{"formula": "Ag3ZnAl3", "sg": "R3m", "xc": "DFT-r2SCAN", "Ag-4d N(EF) per eV per Ag atom": 0.036, "Zn-3d N(EF) per eV per Zn atom": 0.006, "Al-3p N(EF) per eV per Al atom": 0.24}
{"formula": "Ni₂Ti₂Mg", "sg": "#127", "xc": "DFT-r2SCAN", "Ti-3d N(EF) per eV per Ti atom": 0.87, "Ni-3d N(EF) per eV per Ni atom": 0.27}
{"formula": "InCd₃Ca₄", "sg": "#139", "xc": "DFT-r2SCAN", "Ca-3d N(EF) per eV per Ca atom": 0.49, "Cd-4d N(EF) per eV per Cd atom": 0.007, "In-5s N(EF) per eV per In atom": 0.022, "In-5p N(EF) per eV per In atom": 0.74}
{"formula": "MgSc₃O", "sg": "#8", "xc": "DFT-r2SCAN", "Sc-3d N(EF) per eV per Sc atom": 0.83, "O-2p N(EF) per eV per O atom": 0.041}
{"formula": "PdCaBa₂O₆", "sg": "#225", "xc": "DFT-r2SCAN", "Ba-5d N(EF) per eV per Ba atom": 0.12, "Ca-3d N(EF) per eV per Ca atom": 0.050, "Pd-4d N(EF) per eV per Pd atom": 1.24, "O-2p N(EF) per eV per O atom": 0.95}
{"formula": "Pd₃Y₂Ge₅", "sg": "#72", "xc": "DFT-r2SCAN", "Y-4d N(EF) per eV per Y atom": 0.36, "Pd-4d N(EF) per eV per Pd atom": 0.21, "Ge-4s N(EF) per eV per Ge atom": 0.071, "Ge-4p N(EF) per eV per Ge atom": 0.24}
{"formula": "AlZn₃Ca₃", "sg": "#63", "xc": "DFT-r2SCAN", "Ca-3d N(EF) per eV per Ca atom": 0.56, "Zn-3d N(EF) per eV per Zn atom": 0.008, "Al-3p N(EF) per eV per Al atom": 0.47}
{"formula": "Cu₃NbP₄O₁₆", "sg": "#6", "xc": "DFT-r2SCAN", "Cu-3d N(EF) per eV per Cu atom": 0.24, "Nb-4d N(EF) per eV per Nb atom": 0.015, "P-3p N(EF) per eV per P atom": 0.007, "O-2p N(EF) per eV per O atom": 0.076}
{"formula": "Mn₂NiN₂", "sg": "#12", "xc": "DFT-r2SCAN", "Ni-3d N(EF) per eV per Ni atom": 0.87, "Mn-3d N(EF) per eV per Mn atom": 0.48, "N-2p N(EF) per eV per N atom": 0.25}
{"formula": "Ni₄TiZrHfAs₄", "sg": "#6", "xc": "DFT-r2SCAN", "Hf-5d N(EF) per eV per Hf atom": 0.25, "Zr-4d N(EF) per eV per Zr atom": 0.30, "Ti-3d N(EF) per eV per Ti atom": 0.62, "Ni-3d N(EF) per eV per Ni atom": 0.22, "As-4s N(EF) per eV per As atom": 0.008, "As-4p N(EF) per eV per As atom": 0.076}
{"formula": "CuNi₃Ba₂Si₂", "sg": "#156", "xc": "DFT-r2SCAN", "Ba-5d N(EF) per eV per Ba atom": 0.56, "Ni-3d N(EF) per eV per Ni atom": 0.66, "Cu-3d N(EF) per eV per Cu atom": 0.12, "Si-3p N(EF) per eV per Si atom": 0.47}
{"formula": "SnPt₉Mn₂", "sg": "#123", "xc": "DFT-r2SCAN", "Mn-3d N(EF) per eV per Mn atom": 0.22, "Pt-5d N(EF) per eV per Pt atom": 0.74, "Sn-5s N(EF) per eV per Sn atom": 0.080, "Sn-5p N(EF) per eV per Sn atom": 0.14}
{"formula": "W₄Ta", "sg": "#87", "xc": "DFT-r2SCAN", "Ta-5d N(EF) per eV per Ta atom": 0.28, "W-5d N(EF) per eV per W atom": 0.27}
{"formula": "Co₅Fe₃", "sg": "#107", "xc": "DFT-r2SCAN", "Fe-3d N(EF) per eV per Fe atom": 0.47, "Co-3d N(EF) per eV per Co atom": 0.71}
{"formula": "NiMoP₈", "sg": "#163", "xc": "DFT-r2SCAN", "Mo-4d N(EF) per eV per Mo atom": 0.32, "Ni-3d N(EF) per eV per Ni atom": 0.14, "P-3p N(EF) per eV per P atom": 0.091}
{"formula": "Zn₄Sr", "sg": "#63", "xc": "DFT-r2SCAN", "Sr-4d N(EF) per eV per Sr atom": 1.06, "Zn-3d N(EF) per eV per Zn atom": 0.007}
{"formula": "ZnFe₄C", "sg": "#15", "xc": "DFT-r2SCAN", "Fe-3d N(EF) per eV per Fe atom": 0.71, "Zn-3d N(EF) per eV per Zn atom": 0.016, "C-2p N(EF) per eV per C atom": 0.18}
{"formula": "Al₃Co₃Si₄", "sg": "#229", "xc": "DFT-r2SCAN", "Co-3d N(EF) per eV per Co atom": 0.29, "Al-3p N(EF) per eV per Al atom": 0.19, "Si-3p N(EF) per eV per Si atom": 0.17}
{"formula": "Zn₁₁AuHf", "sg": "#12", "xc": "DFT-r2SCAN", "Hf-5d N(EF) per eV per Hf atom": 0.89, "Au-5d N(EF) per eV per Au atom": 0.044, "Zn-3d N(EF) per eV per Zn atom": 0.006}
{"formula": "Bi₂Sn₂PtSe₂", "sg": "#12", "xc": "r2SCAN+rVV10", "Pt-5d N(EF) per eV per Pt atom": 0.14, "Sn-5s N(EF) per eV per Sn atom": 0.025, "Sn-5p N(EF) per eV per Sn atom": 0.46, "Bi-6s N(EF) per eV per Bi atom": 0.038, "Bi-6p N(EF) per eV per Bi atom": 0.47, "Se-4p N(EF) per eV per Se atom": 0.33}
{"formula": "ordered Zr₀.₅Ti₀.₅", "sg": "#51", "xc": "DFT-r2SCAN", "Zr-4d N(EF) per eV per Zr atom": 0.62, "Ti-3d N(EF) per eV per Ti atom": 1.02}
{"formula": "Ga₂Pt₂Rh", "sg": "#164", "xc": "DFT-r2SCAN", "Rh-4d N(EF) per eV per Rh atom": 0.29, "Pt-5d N(EF) per eV per Pt atom": 0.14, "Ga-4s N(EF) per eV per Ga atom": 0.027, "Ga-4p N(EF) per eV per Ga atom": 0.11}
{"formula": "Fe₂ErSi₂", "sg": "#139", "xc": "DFT-r2SCAN", "Er-5d N(EF) per eV per Er atom": 0.33, "Fe-3d N(EF) per eV per Fe atom": 0.33, "Si-3p N(EF) per eV per Si atom": 0.14}
{"formula": "TaPt6Zn", "sg": "P4/mmm", "xc": "DFT-r2SCAN", "Ta-5d N(EF) per eV per Ta atom": 0.24, "Pt-5d N(EF) per eV per Pt atom": 0.54, "Zn-3d N(EF) per eV per Zn atom": 0.005}
{"formula": "YbGaAl", "sg": "P63/mmc", "xc": "DFT-r2SCAN", "Yb-5d N(EF) per eV per Yb atom": 0.54, "Yb-4f N(EF) per eV per Yb atom": 0.93, "Ga-4s N(EF) per eV per Ga atom": 0.012, "Ga-4p N(EF) per eV per Ga atom": 0.24, "Al-3p N(EF) per eV per Al atom": 0.20}
{"formula": "Cu₃Sr₂Si₂", "sg": "#12", "xc": "DFT-r2SCAN", "Sr-4d N(EF) per eV per Sr atom": 0.68, "Cu-3d N(EF) per eV per Cu atom": 0.098, "Si-3p N(EF) per eV per Si atom": 0.33}
{"formula": "HfFe3P2", "sg": "C2/m", "xc": "DFT-r2SCAN", "Hf-5d N(EF) per eV per Hf atom": 0.39, "Fe-3d N(EF) per eV per Fe atom": 0.52, "P-3p N(EF) per eV per P atom": 0.075}
{"formula": "Au₅Ta", "sg": "#12", "xc": "DFT-r2SCAN", "Ta-5d N(EF) per eV per Ta atom": 1.25, "Au-5d N(EF) per eV per Au atom": 0.10}
{"formula": "AlZn₃Pt₄Ca₂", "sg": "#115", "xc": "DFT-r2SCAN", "Ca-3d N(EF) per eV per Ca atom": 0.25, "Pt-5d N(EF) per eV per Pt atom": 0.16, "Zn-3d N(EF) per eV per Zn atom": 0.009, "Al-3p N(EF) per eV per Al atom": 0.54}
{"formula": "Ni₂B", "sg": "#2", "xc": "DFT-r2SCAN", "Ni-3d N(EF) per eV per Ni atom": 0.51, "B-2p N(EF) per eV per B atom": 0.21}
{"formula": "NiCaGe", "sg": "#12", "xc": "DFT-r2SCAN", "Ca-3d N(EF) per eV per Ca atom": 0.28, "Ni-3d N(EF) per eV per Ni atom": 0.49, "Ge-4s N(EF) per eV per Ge atom": 0.034, "Ge-4p N(EF) per eV per Ge atom": 0.47}
{"formula": "Co₂Y₅Ge", "sg": "#140", "xc": "DFT-r2SCAN", "Y-4d N(EF) per eV per Y atom": 0.60, "Co-3d N(EF) per eV per Co atom": 0.37, "Ge-4s N(EF) per eV per Ge atom": 0.008, "Ge-4p N(EF) per eV per Ge atom": 0.21}